First-principles data

Calculations on a molybdenum dopant on a niobium site in K3NbSe4 (Pnma) with r2SCAN+rVV10 with HSE06 band edges yield an emission bandwidth at 300 K for electron capture by a center of charge +1 of 0.35 eV.
Calculations on the oxygen vacancy in HgCdO2 (C2/m) with DD-RSH-CAM (remark: further charges may be stable; The perfect crystal gains by a distortion that a defect or a carrier set off in another calculation, so it is probably unstable at 0 K, and these numbers are for the undistorted form) yield a PL FWHM (300 K, hole capture, initial charge 0) of 0.37 eV.
With r2SCAN with HSE06 band edges, we obtain for a fluorine dopant on an oxygen site in AlTaO4 (aluminum tantalate) (C2/m) (Wyckoff 4i, at 0.14 0 0.03 in direct coordinates) a PL FWHM (300 K, hole capture, initial charge 0) of 0.61 eV.
With r2SCAN with HSE06 band edges, we obtain for an aluminum dopant on a magnesium site in Mg3Nb2O8 (Cmce) (8e (0.25, 0.13, 0.25)) (remark: further charges may be stable) a PL FWHM (300 K, hole capture, initial charge 0) of 0.73 eV.
With r2SCAN with HSE06 band edges, we obtain for a sulfur dopant on a fluorine site in Ba3AlF9 (Pnma) (multiplicity 4, Wyckoff letter c, fractional position 0.36, 0.25, 0.65) (remark: further charges may be stable) an emission bandwidth at 300 K for electron capture by a center of charge 0 of 0.68 eV.
With r2SCAN with HSE06 band edges, we obtain for interstitial Ca in parawollastonite (CaSiO3) (P21/c) (remark: further charges may be stable) a PL FWHM (300 K, hole capture, initial charge +1) of 0.73 eV.
With r2SCAN with HSE06 band edges, we obtain for a nitrogen dopant on an oxygen site in beta-magnesium pyrovanadate (Wyckoff 2i, at 0.29 0.58 0.04 in direct coordinates) (remark: further charges may be stable) an emission bandwidth at 300 K for electron capture by a center of charge 0 of 0.71 eV.
With r2SCAN with HSE06 band edges, we obtain for erbium at a substitutional site in c-silicon a PL FWHM (300 K, hole capture, initial charge -1) of 0.27 eV.
With r2SCAN with HSE06 band edges, we obtain for the barium vacancy in Ba2ZnTeO6 (R-3m) (multiplicity 6, Wyckoff letter c, fractional position 0, 0, 0.28) (remark: The perfect crystal gains by a distortion that a defect or a carrier set off in another calculation, so it is probably unstable at 0 K, and these numbers are for the undistorted form) an emission bandwidth at 300 K for electron capture by a center of charge -1 of 0.72 eV.
Calculations on Sm on Ga's site in hexagonal Ga2S3 (P61) (site 6a at 0.01 0.33 0) with r2SCAN with HSE06 band edges yield an emission bandwidth at 300 K for electron capture by a center of charge +1 of 0.46 eV.
Calculations on N vacancy in h-BN (P63/mmc) with DD-RSH-CAM yield a PL FWHM (300 K, hole capture, initial charge 0) of 0.76 eV.
Calculations on a tin dopant on an indium site in Ag2In2Te3S (C2) with r2SCAN+rVV10 with HSE06 band edges yield a PL FWHM (300 K, hole capture, initial charge 0) of 0.29 eV.
With r2SCAN with HSE06 band edges, we obtain for a magnesium dopant on a thulium site in RbTmP4O12 (P2_1/c) (remark: further charges may be stable) an emission bandwidth at 300 K for electron capture by a center of charge 0 of 0.98 eV.
With r2SCAN with HSE06 band edges, we obtain for a nitrogen dopant on an oxygen site in Ba2Zr7O16 (R-3) (Wyckoff position 18f (0.01, 0.29, 0.14)) (remark: further charges may be stable) an emission bandwidth at 300 K for electron capture by a center of charge 0 of 0.70 eV.
Calculations on a lithium dopant on a strontium site in Sr6SeS5 (C2/m) (Wyckoff position 8j (0.25, 0.33, 0.75)) with r2SCAN+rVV10 with HSE06 band edges yield an emission bandwidth at 300 K for electron capture by a center of charge 0 of 0.40 eV.
Calculations on a lithium dopant on a strontium site in SrIn2Se4 (Fddd) (Wyckoff position 16f (0.12, 0.37, 0.12)) with r2SCAN+rVV10 with HSE06 band edges (remark: further charges may be stable) yield an emission bandwidth at 300 K for electron capture by a center of charge 0 of 0.34 eV.
With r2SCAN with HSE06 band edges, we obtain for a tungsten dopant on a tantalum site in Zn2TaN3 (Cmc2_1) a PL FWHM (300 K, hole capture, initial charge 0) of 0.51 eV.
With r2SCAN with HSE06 band edges, we obtain for a chlorine dopant on an oxygen site in MgSeO3 (magnesium selenite) (Pnma) (Wyckoff position 8d at (0.18, 0.08, 0.36)) a PL FWHM (300 K, hole capture, initial charge 0) of 0.65 eV.
With r2SCAN with HSE06 band edges, we obtain for K on Ba's site in Ba(PF6)F (P-1) (remark: further charges may be stable) an emission bandwidth at 300 K for electron capture by a center of charge 0 of 1.01 eV.
Calculations on a germanium dopant on an antimony site in orthorhombic antimony selenide (Pnma) (multiplicity 4, Wyckoff letter c, fractional position 0.36, 0.25, 0.96) with r2SCAN+rVV10 with HSE06 band edges yield an emission bandwidth at 300 K for electron capture by a center of charge 0 of 0.34 eV.
Calculations on a lanthanum dopant on a barium site in Ba3Sc4O9 (R-3m) (multiplicity 6, Wyckoff letter c, fractional position 0, 0, 0.42) with r2SCAN with HSE06 band edges yield a PL FWHM (300 K, hole capture, initial charge 0) of 0.50 eV.
With r2SCAN with HSE06 band edges, we obtain for a silicon dopant on a boron site in K3B6O10Br (R3m) (crystallographic site 9b, atomic coordinates (0.25, 0.75, 0.34)) a PL FWHM (300 K, hole capture, initial charge -1) of 1.08 eV.
Calculations on the oxygen vacancy in Cu2WO4 (P-1) (Wyckoff 2i, at 0.49 0.45 0.66 in direct coordinates) with r2SCAN with HSE06 band edges (remark: further charges may be stable) yield an emission bandwidth at 300 K for electron capture by a center of charge +1 of 0.40 eV.
Calculations on a chromium dopant on a copper site in Y3CuGeSe7 (P6_3) with r2SCAN with HSE06 band edges (remark: further charges may be stable) yield a PL FWHM (300 K, hole capture, initial charge +1) of 0.40 eV.
With r2SCAN+rVV10 with HSE06 band edges, we obtain for sulfur on the indium site in In2Se2S (C2/m) (Wyckoff 4i, at 0.12 0 0.44 in direct coordinates) (remark: The perfect crystal gains by a distortion that a defect or a carrier set off in another calculation, so it is probably unstable at 0 K, and these numbers are for the undistorted form) a PL FWHM (300 K, hole capture, initial charge -1) of 0.38 eV.
Calculations on V on Pb's site in K2Pb(SO4)2 (R-3m) with r2SCAN with HSE06 band edges (remark: further charges may be stable) yield an emission bandwidth at 300 K for electron capture by a center of charge +1 of 0.87 eV.
Calculations on calcium on the germanium site in orthorhombic calcium metagermanate perovskite with r2SCAN with HSE06 band edges (remark: further charges may be stable) yield an emission bandwidth at 300 K for electron capture by a center of charge -1 of 0.78 eV.
With r2SCAN with HSE06 band edges, we obtain for Pr on Na's site in Na2Te2O5 (C2/c) (site 8f at 0.17 0.01 0.71) (remark: further charges may be stable) a PL FWHM (300 K, hole capture, initial charge 0) of 0.62 eV.
With r2SCAN with HSE06 band edges, we obtain for germanium on the magnesium site in Mg2GeSe4 (Pnma) (Wyckoff position 4a (0, 0, 0)) (remark: further charges may be stable) an emission bandwidth at 300 K for electron capture by a center of charge +1 of 0.32 eV.
With DD-RSH-CAM, we obtain for a lithium dopant on a zinc site in orthorhombic zinc silicon nitride (remark: further charges may be stable) an emission bandwidth at 300 K for electron capture by a center of charge 0 of 0.68 eV.
With r2SCAN+rVV10 with HSE06 band edges, we obtain for copper at an interstitial site in HfI4 (hafnium tetraiodide) (C2/c) a PL FWHM (300 K, hole capture, initial charge 0) of 0.38 eV.
Calculations on a titanium dopant on an aluminum site in BaAl4O7 (Pmn2_1) (crystallographic site 4b, atomic coordinates (0.12, 0.68, 0.48)) with r2SCAN with HSE06 band edges yield a PL FWHM (300 K, hole capture, initial charge 0) of 0.85 eV.